Simulation summary

| Crystal | Space group | Case | Functional | Remark | Result |
|---|---|---|---|---|---|
| P-3m1 Ca(OH)2(0001) on P63/mmc Co(0001) | - | - | r²SCAN+rVV10 | this method missed its lab check | film's static dielectric constant along the surface normal 4.30 |
| Ba4HF24P3 | P-1 | - | DFT (r2SCAN) | - | stiffness coefficient c45 2.2 GPa; stiffness coefficient c46 1.4 GPa; stiffness coefficient c56 1.3 GPa |
| MoK2S4 | Pnma | - | r²SCAN+rVV10 | - | computed E_g^dir 1.55 eV |
| La4As2SeS | Imma | - | r²SCAN+rVV10 | - | bare intraband plasma frequency ħω_p 4.06 eV; unscreened plasma energy (minimum over polarisation directions) 3.91 eV; lowest bulk plasmon energy 1.49 eV; width of the transparency window above the plasmon 0.47 eV; solar absorptivity of the opaque material 58 %; fraction of daylight transmitted by a 10-nm-thick film 66 % |
| AuP | Imma | electrons | HSE06 with spin–orbit coupling | - | absolute Seebeck coefficient S(T = 300 K) at doping level N = 1e+18 cm⁻³ -367 μV K⁻¹; absolute Seebeck coefficient S(T = 300 K) at doping level N = 1e+19 cm⁻³ -182 μV K⁻¹; absolute Seebeck coefficient S(T = 300 K) at doping level N = 1e+20 cm⁻³ -57 μV K⁻¹ |
| BiCuSeTe | - | neutral selenium-on-copper antisite in a sheet, 32-atom simulation cell | DFT (PBEsol) | doubtful: the moment doesn't fit the electron count, so bands are partly filled on this k-mesh | computed ε(lowest unoccupied) − ε(highest occupied) 0.000 eV |
| GaPd7Ge2 | I4/mmm | - | DFT (r2SCAN) | - | absorptive part of the interband relative permittivity at 3 eV 10; absorptive part of the interband relative permittivity at 5 eV 6.0 |
| SnPtCa2 | P2_1/m | - | DFT (r2SCAN) | - | absorptive part of the interband relative permittivity at 3 eV 8.9; absorptive part of the interband relative permittivity at 5 eV 6.0 |
| HfSiCSn | P3m1 | with the lattice vectors of GeSiCSn | DFT (PBEsol) | without LO-TO splitting | highest optical phonon frequency at Γ 614 cm^-1 |
| AuPd2SnBi | P3m1 | - | SCAN+rVV10 | doubtful: it includes the strain energy of another functional's geometry | formation energy -0.01 eV/atom |
| AlMgLa | Imma | - | DFT (r2SCAN) | - | shear modulus of elasticity 35.1 GPa; Young modulus 86.1 GPa; Poisson's ratio (μ) 0.23; mass density 4.24 g/cm3; inverse volume compressibility 52.3 GPa; universal anisotropy factor A_U 0.03 |
| Cu2CaO3 | Pmmn | zirconium-on-calcium substitution, substituted fraction x = 1/8 | r²SCAN+rVV10+SOC | doubtful: it includes the strain energy of another functional's geometry | substitution energy E_sub -2.07 eV |
| SnGe2Te3 | Cm | - | HSE12 | - | computed minimum direct energy gap 0.602 eV |
| PdAgF6 | Cc | - | r²SCAN and HSE06 | - | high-frequency dielectric constant 3.66; phonon contribution to the static permittivity 6.03; refractive index n 1.91; birefringence Δn 0.116; reflectivity below the band gap 0.098; electronic polarizability volume 11.8 Å³ per formula unit |
| Ti5Si4 | P4_12_12 | - | DFT (r2SCAN) | without LO-TO splitting | highest optical phonon frequency at Γ 465 cm^-1 |
| CuSrSeF(100) slab | P4/nmm | outermost layer CuSrSeF, subsurface CuSrSeF | DFT (r2SCAN) | - | scalar surface stress ½ Tr f (positive if tensile) 0.0 N/m |
| zircon-type ZrSiO4(100)/rhombohedral KLuS2(0001) interface | - | - | r²SCAN+rVV10 with HSE06 band edges | - | VBM of ZrSiO4 relative to KLuS2 -5.54 eV; CBM of ZrSiO4 relative to KLuS2 -2.33 eV |
| Cu2Al | I4/mmm | - | DFT (r2SCAN) | - | stiffness coefficient c11 166 GPa; stiffness coefficient c12 158 GPa; stiffness coefficient c13 114 GPa; stiffness coefficient c33 225 GPa; stiffness coefficient c44 111 GPa; stiffness coefficient c66 119 GPa |
| BaY4Te6 | Cmcm | - | r²SCAN+rVV10 | - | DOS(E_F) (with SOC) 0.36 per eV per atom |
| LaBrI2 | Cmcm | isolated sheet, thickness of 2 layers | r²SCAN+D3(BJ) | - | cleavage energy 0.22 J m⁻² |
| tetragonal TaRu(101) on top of orthorhombic Ag2GeO3(011) | - | - | r²SCAN+rVV10 | - | minimum interfacial distance 1.89 angstrom; interfacial dipole shift -0.25 eV |
| MoO3 | Pc | n-type carriers | HSE06 with spin–orbit coupling | - | absolute Seebeck coefficient S(T = 900 K) at doping level N = 1e+18 cm⁻³ -658 μV K⁻¹; absolute Seebeck coefficient S(T = 900 K) at doping level N = 1e+19 cm⁻³ -459 μV K⁻¹; absolute Seebeck coefficient S(T = 900 K) at doping level N = 1e+20 cm⁻³ -261 μV K⁻¹; absolute Seebeck coefficient S(T = 900 K) at doping level N = 1e+21 cm⁻³ -75 μV K⁻¹ |
| orthorhombic-I ZrO2 | - | zirconium interstitial, at the defect's most favorable μ limit | r²SCAN with HSE06 band edges | further charges may be stable | energy of defect formation with the Fermi level at the gap centre 1.36 eV |
| Pt5NiV4 | P4/mmm | - | DFT (r2SCAN) | - | total magnetic moment per atom 0.08 μB/atom |